DFT results

We ran GGA-PBE on CsGdS₂ in P6₃/mmc, No. 194 and found that its unit-cell volume is 240.6 Å³, its number of atoms in the cell is 8 and its volume per atom is 30.07 Å³.
We ran r²SCAN+U on Ba4MgU3O12 in C2/m and found that its cell volume (80 atoms) is 1302 Å³.
We ran r²SCAN on Mn₂Co₃Al in Cmmm, No. 65 and found that its volume of the conventional unit cell (12 atoms) is 136.7 Å³.
When WN in Cmcm, No. 63 is calculated with PET-OMat-S (machine-learned potential), the unit-cell volume (Z = 8) is 164.8 Å³.
When AlHfVO6 in P2/c is calculated with r²SCAN, the conventional cell volume is 359.6 Å³ and the number of formula units Z is 4.
When SnPbC₃Si₃ in Pm, No. 6 is calculated with r²SCAN, the conventional cell volume (8 atoms) is 129.0 Å³.
When beta-Ti is calculated with LDA, the unit cell volume is 32.01 Å³ and the number of atoms in the cell is 2.
We ran LDA on Tl2O in R-3m and found that its cell volume (hexagonal axes, Z = 6) is 380.7 Å³.
When PbGe₂SiO₈ in Cmm2, No. 35 is calculated with PET-OMAD-S (machine-learned potential), the unit-cell volume is 242.2 Å³ and the number of atoms in the cell is 24.
We ran r²SCAN on Ba₃Si₂O₅Br₄ in P42₁2, No. 90 and found that its unit-cell volume is 1468 Å³, its number of atoms in the cell is 56 and its volume per atom is 26.22 Å³.
We ran r²SCAN+rVV10 on PmAcS₃ in Pnma, No. 62 and found that its cell volume V (Z = 4) is 507.6 Å³.
When Sr₂CaCu₃O₆ in P4/mmm, No. 123 is calculated with r²SCAN, the cell volume V (12 atoms) is 163.2 Å³.
When IrN₂ in P2₁/c, No. 14 is calculated with GGA-PBEsol, the unit cell volume (12 atoms) is 108.5 Å³.
When ZrSi₅N₈ in R3̄m, No. 166 is calculated with MS1, the cell volume (hexagonal axes) is 389.7 Å³ and the number of formula units Z is 3.
When CrC₂ in P6/mmm, No. 191 is calculated with LDA (remark: not the ground state; doubtful: it relaxed to a cell whose proportions differ from the given one's by over 8%), the cell volume (3 atoms) is 22.99 Å³.
When SnSiGe2 in Pmm2 is calculated with LAK, the volume of the unit cell is 105.0 Å³ and the number of formula units Z is 1.
When Ag₃VS₄ in I4̄2m, No. 121 is calculated with r²SCANh, the cell volume (16 atoms) is 355.8 Å³.
We ran r²SCANh on CsNbB₂O₆ in Pmn2₁, No. 31 and found that its cell volume V is 293.8 Å³ and its number of formula units Z is 2.
We ran GGA-PBEsol on Ge₂SeTe in R3̄m, No. 166 and found that its volume of the conventional unit cell (hexagonal axes) is 282.3 Å³, its number of atoms in the cell is 12 and its volume per atom is 23.53 Å³.
When δ-SnAu is calculated with OFR2, the volume of the unit cell (4 atoms) is 90.29 Å³.
When Mn2BiAs in P-6m2 is calculated with LDA, the conventional cell volume (Z = 1) is 71.74 Å³.
When Ca3SiO in Imma is calculated with GGA-PBEsol, the conventional cell volume (Z = 4) is 404.7 Å³.
We ran MACE-MPA-0 (machine-learned potential) on MoNi₈ in I4/mmm, No. 139 and found that its unit cell volume (Z = 2) is 204.8 Å³.
We ran r²SCAN on ZrCo₂Zn in P4/mmm, No. 123 and found that its cell volume V is 55.16 Å³ and its number of formula units Z is 1.